formula & space group & theory & result \\
\hline
PbGe$_{4}$SiN$_{8}$ & #160 & SCAN+rVV10 & cell volume (hexagonal axes) 439.2 Å³; number of formula units Z 3; volume per atom 10.46 Å³ \\
InBi$_{2}$SbTe$_{6}$ & #6 & LDA & unit cell volume 317.7 Å³; number of atoms in the cell 10 \\
CdZnSSe & P3m1 & PBEsol & cell volume (4 atoms) 93.95 Å³ \\
Cd$_{3}$MgS$_{4}$ & #12 & HSE06 & conventional cell volume (16 atoms) 314.2 Å³ \\
Fe$_{5}$ZrSi$_{3}$ & #123 & r2SCAN & volume of the unit cell 117.1 Å³; number of atoms in the cell 9 \\
V$_{3}$C & #182 & r2SCAN & conventional cell volume (Z = 2) 93.44 Å³; volume per atom 11.68 Å³ \\
CuMnAsO4 & Pnma & PBE+U & unit-cell volume 360.9 Å³; number of atoms in the cell 28; volume per atom 12.89 Å³ \\
silica & #1 & SevenNet-0+D3(BJ) (machine-learned potential) & volume of the conventional unit cell 206.0 Å³; number of formula units Z 4; volume per atom 17.17 Å³ \\
Zr6Fe2N & P21/c & r2SCAN & unit cell volume (18 atoms) 329.2 Å³ \\
ZnMgO$_{2}$ & #40 & PBE & volume of the conventional unit cell (32 atoms) 410.6 Å³; volume per atom 12.83 Å³ \\
CaAs2 & P21/m & r2SCAN & volume of the unit cell 138.6 Å³; number of atoms in the cell 6 \\
La2Ni2O5 & P42/m & r2SCAN & unit-cell volume 236.0 Å³; number of atoms in the cell 18 \\
Au$_{2}$KRbSeS & #38 & SCAN+rVV10 & conventional cell volume 351.1 Å³; number of formula units Z 2 \\
Au$_{2}$PtO$_{5}$ & #11 & r2SCAN & unit cell volume 432.3 Å³; number of formula units Z 4 \\
Mo$_{2}$Ge & #140 & r²SCAN-L & conventional cell volume 185.8 Å³; number of formula units Z 4; volume per atom 15.49 Å³ \\
NaRbTe & #62 & HSE06+D3 & cell volume V 397.3 Å³; number of formula units Z 4 \\